DFT results

Crystal & Space group & Case & Functional & Formation energy at the VBM for charge state +1 [eV] & Formation energy at the VBM for charge state -1 [eV] \\
\hline
SbAsSe₃ & Pnma, no. 62 & H interstitial (Hᵢ), in the growth that favours it most & r2SCAN+rVV10 with HSE06 band edges & 0.73 & 2.34 \\